First-principles data

We ran r2SCAN+rVV10 on HgZn3Te4 in P-43m and found that its volume of the conventional unit cell is 237.4 Å³ and its number of formula units Z is 1.